Computed values

CuLa2RhZn4 (Amm2, no. 38) | r2SCAN meta-GGA | Drude plasma energy ħΩ_p 3.84 eV | square root of the mean-square Fermi velocity 5.02 ×10⁵ m/s | ρ_0 × λ 17.5 ×10⁻¹⁶ Ω m² | ω_p,min 2.90 eV | maximum plasma frequency 4.83 eV | best-axis ρλ 11.6 ×10⁻¹⁶ Ω m²
Y4Ga3Si (Pmm2) | r2SCAN meta-GGA | Drude plasma energy ħΩ_p 2.89 eV | square root of the mean-square Fermi velocity 3.84 ×10⁵ m/s | ρ_0 × λ 24.3 ×10⁻¹⁶ Ω m² | ω_p,min 2.01 eV | maximum plasma frequency 3.91 eV | best-axis ρλ 13.9 ×10⁻¹⁶ Ω m²
Ge2Ni4Sc2Si2Zr (Immm, no. 71) | r2SCAN meta-GGA | Drude plasma energy ħΩ_p 2.77 eV | square root of the mean-square Fermi velocity 3.00 ×10⁵ m/s | ρ_0 × λ 21.8 ×10⁻¹⁶ Ω m² | ω_p,min 2.31 eV | maximum plasma frequency 3.51 eV | best-axis ρλ 16.1 ×10⁻¹⁶ Ω m²
CSnTiZr (P-3m1, no. 164) | r2SCAN meta-GGA | Drude plasma energy ħΩ_p 4.03 eV | square root of the mean-square Fermi velocity 4.91 ×10⁵ m/s | ρ_0 × λ 17.5 ×10⁻¹⁶ Ω m² | ω_p,min 2.11 eV | maximum plasma frequency 4.70 eV | best-axis ρλ 13.0 ×10⁻¹⁶ Ω m²
Bi2NiPd (P-3m1, no. 164) | r2SCAN meta-GGA | Drude plasma energy ħΩ_p 6.32 eV | square root of the mean-square Fermi velocity 7.54 ×10⁵ m/s | ρ_0 × λ 10.0 ×10⁻¹⁶ Ω m² | ω_p,min 5.58 eV | maximum plasma frequency 6.65 eV | best-axis ρλ 9.14 ×10⁻¹⁶ Ω m²
Bi2O6Zn (P4_2/mnm, no. 136) | r2SCAN meta-GGA | Drude plasma energy ħΩ_p 0.65 eV | square root of the mean-square Fermi velocity 2.39 ×10⁵ m/s | ρ_0 × λ 433 ×10⁻¹⁶ Ω m² | ω_p,min 0.64 eV | maximum plasma frequency 0.65 eV | best-axis ρλ 381 ×10⁻¹⁶ Ω m²
CsAu3Ga2 (Pnma) | r2SCAN meta-GGA | Drude plasma energy ħΩ_p 2.94 eV | square root of the mean-square Fermi velocity 5.01 ×10⁵ m/s | ρ_0 × λ 30.2 ×10⁻¹⁶ Ω m² | ω_p,min 1.94 eV | maximum plasma frequency 3.85 eV | best-axis ρλ 19.0 ×10⁻¹⁶ Ω m²
LaMnNi4 (Cmmm, no. 65) | r2SCAN meta-GGA | Drude plasma energy ħΩ_p 3.83 eV | square root of the mean-square Fermi velocity 3.60 ×10⁵ m/s | ρ_0 × λ 13.7 ×10⁻¹⁶ Ω m² | ω_p,min 3.54 eV | maximum plasma frequency 4.30 eV | best-axis ρλ 11.2 ×10⁻¹⁶ Ω m²